{"formula": "Au₅CuSi", "sg": "P4/mmm", "xc": "r²SCAN", "minimum Au–Si interatomic distance [Å]": 2.55, "closest Au–Au contact distance [Å]": 2.84, "minimum Cu–Au interatomic distance [Å]": 2.84}
{"formula": "Mo₄ZrMgK₂O₁₆", "sg": "C2/m", "xc": "r²SCAN", "minimum Mo–O interatomic distance [Å]": 1.71, "minimum Mg–O interatomic distance [Å]": 2.06, "minimum Zr–O interatomic distance [Å]": 2.06, "minimum K–O interatomic distance [Å]": 2.77}
{"formula": "RaAsF", "sg": "Cmcm", "xc": "r2SCAN+rVV10", "closest As–As contact distance [Å]": 2.52, "minimum Ra–F interatomic distance [Å]": 2.71}
{"formula": "FeCo₃Sr₆O₁₂", "sg": "C2", "xc": "r2SCAN+U", "minimum Co–O interatomic distance [Å]": 1.87, "minimum Fe–O interatomic distance [Å]": 1.97, "minimum Sr–O interatomic distance [Å]": 2.44}
{"formula": "La3HfAs4", "sg": "Cmmm", "xc": "r2SCAN+rVV10", "minimum Hf–As interatomic distance [Å]": 2.80, "minimum La–As interatomic distance [Å]": 2.98}
{"formula": "Ag6CuF8", "sg": "C2/m", "xc": "r²SCAN", "minimum Cu–F interatomic distance [Å]": 1.89, "minimum Ag–F interatomic distance [Å]": 2.40}
{"formula": "Cu₄CaSb₂", "sg": "R-3m", "xc": "r²SCAN", "closest Cu–Cu contact distance [Å]": 2.57, "minimum Cu–Sb interatomic distance [Å]": 2.60, "minimum Ca–Sb interatomic distance [Å]": 3.17}
{"formula": "In₆La₅Sr", "sg": "Immm", "xc": "r²SCAN", "minimum La–In interatomic distance [Å]": 3.39, "minimum Sr–In interatomic distance [Å]": 3.48}
{"formula": "In₉Co₄La₁₁", "sg": "P2/m", "xc": "r²SCAN", "minimum La–Co interatomic distance [Å]": 2.86, "minimum Co–In interatomic distance [Å]": 2.93, "minimum La–In interatomic distance [Å]": 3.33}
{"formula": "CrScB₄", "sg": "Pbam", "xc": "r²SCAN", "closest B–B contact distance [Å]": 1.71, "minimum Cr–B interatomic distance [Å]": 2.22, "minimum Sc–B interatomic distance [Å]": 2.51}
{"formula": "YPdCuSi2", "sg": "I-4m2", "xc": "r²SCAN", "closest Si–Si contact distance [Å]": 2.33, "minimum Cu–Si interatomic distance [Å]": 2.42, "minimum Pd–Si interatomic distance [Å]": 2.42, "minimum Y–Si interatomic distance [Å]": 3.08}
{"formula": "KCsGeSeS₂", "sg": "C2/m", "xc": "r2SCAN+rVV10", "minimum Ge–S interatomic distance [Å]": 2.16, "minimum Ge–Se interatomic distance [Å]": 2.29, "minimum K–S interatomic distance [Å]": 3.17, "minimum Cs–S interatomic distance [Å]": 3.50}
{"formula": "Nb₃Hf₂Ge₄", "sg": "P2₁/c", "xc": "r²SCAN", "closest Ge–Ge contact distance [Å]": 2.56, "minimum Nb–Ge interatomic distance [Å]": 2.57, "minimum Hf–Ge interatomic distance [Å]": 2.76}
{"formula": "MnMgTe₄", "sg": "P2₁/c", "xc": "r2SCAN+rVV10", "closest Te–Te contact distance [Å]": 2.76, "minimum Mn–Te interatomic distance [Å]": 2.88, "minimum Mg–Te interatomic distance [Å]": 2.93}
{"formula": "Ac2FeSbO7", "sg": "Imma", "xc": "r2SCAN+U", "minimum Sb–O interatomic distance [Å]": 2.00, "minimum Fe–O interatomic distance [Å]": 2.06, "minimum Ac–O interatomic distance [Å]": 2.33}
{"formula": "Er₂CaS₄", "sg": "Pnma", "xc": "r²SCAN", "minimum Er–S interatomic distance [Å]": 2.68, "minimum Ca–S interatomic distance [Å]": 2.87}
{"formula": "Nb₂ZrN", "sg": "P4/nmm", "xc": "r²SCAN", "minimum Nb–N interatomic distance [Å]": 2.13, "minimum Zr–N interatomic distance [Å]": 2.21, "closest Nb–Nb contact distance [Å]": 2.80}
{"formula": "Ga₂RhNi", "sg": "P4/mmm", "xc": "r²SCAN", "minimum Ni–Ga interatomic distance [Å]": 2.58, "minimum Rh–Ga interatomic distance [Å]": 2.58}
{"formula": "YPd2In2", "sg": "P21/m", "xc": "r²SCAN", "minimum Pd–In interatomic distance [Å]": 2.65, "minimum Y–Pd interatomic distance [Å]": 2.91}
{"formula": "Mo₃Nb₂Hf", "sg": "P4/mmm", "xc": "r²SCAN", "minimum Nb–Mo interatomic distance [Å]": 2.76, "minimum Hf–Mo interatomic distance [Å]": 2.87}
{"formula": "Mn₃₁Si₁₂", "sg": "P321", "xc": "r²SCAN", "minimum Mn–Si interatomic distance [Å]": 2.35, "closest Mn–Mn contact distance [Å]": 2.49}
{"formula": "BaCo₂P₂O₈", "sg": "P-3", "xc": "r2SCAN+U", "minimum P–O interatomic distance [Å]": 1.50, "minimum Co–O interatomic distance [Å]": 1.91, "minimum Ba–O interatomic distance [Å]": 2.75}
{"formula": "Rb2K3NaBr6", "sg": "C2/m", "xc": "r2SCAN+rVV10", "minimum Na–Br interatomic distance [Å]": 3.11, "minimum K–Br interatomic distance [Å]": 3.21, "minimum Rb–Br interatomic distance [Å]": 3.35}
{"formula": "MnFe3Ga", "sg": "P21/m", "xc": "r²SCAN", "closest Fe–Fe contact distance [Å]": 2.42, "minimum Fe–Ga interatomic distance [Å]": 2.51, "minimum Mn–Ga interatomic distance [Å]": 2.54}
{"formula": "Rh₃Zr₄Ge", "sg": "Pm", "xc": "r²SCAN", "minimum Zr–Rh interatomic distance [Å]": 2.66, "minimum Rh–Ge interatomic distance [Å]": 2.70}
{"formula": "InMnNa₂Se₄", "sg": "P2/m", "xc": "r²SCAN", "minimum Mn–Se interatomic distance [Å]": 2.61, "minimum In–Se interatomic distance [Å]": 2.73, "minimum Na–Se interatomic distance [Å]": 2.95}
{"formula": "KTP-type KCrPO₄F", "xc": "r2SCAN+U", "minimum P–O interatomic distance [Å]": 1.53, "minimum Cr–O interatomic distance [Å]": 1.92, "minimum Cr–F interatomic distance [Å]": 1.94, "minimum K–F interatomic distance [Å]": 2.65}
{"formula": "Au₂CuLi", "sg": "P4/mmm", "xc": "r²SCAN", "minimum Cu–Au interatomic distance [Å]": 2.68, "minimum Li–Au interatomic distance [Å]": 2.68}
{"formula": "In₂Ir₅B₄", "sg": "Cm", "xc": "r²SCAN", "minimum Ir–B interatomic distance [Å]": 2.07, "minimum Ir–In interatomic distance [Å]": 2.75}
{"formula": "CrV2Se6", "sg": "C2/m", "xc": "r2SCAN+rVV10", "minimum V–Se interatomic distance [Å]": 2.47, "minimum Cr–Se interatomic distance [Å]": 2.48}
{"formula": "Al₇Ag₅Y", "sg": "Imm2", "xc": "r²SCAN", "minimum Ag–Al interatomic distance [Å]": 2.61, "closest Al–Al contact distance [Å]": 2.65, "minimum Y–Al interatomic distance [Å]": 3.17}
{"formula": "CoSr₂SbO₆", "sg": "P2₁/c", "xc": "r2SCAN+U", "minimum Co–O interatomic distance [Å]": 1.90, "minimum Sb–O interatomic distance [Å]": 1.97, "minimum Sr–O interatomic distance [Å]": 2.57}